When Al2 Be1 O9 Ta2 in R-3c is calculated with r²SCAN, the calculated direct gap Eg^dir is 4.44 eV and the bandgap calculated with spin–orbit coupling (SOC) is 4.10 eV.